SCAN+rVV10 run on Cd4PbS3Te2 (Cm) (remark: doubtful: it includes the strain energy of another functional's geometry) finished: energy of formation = -0.52 eV per atom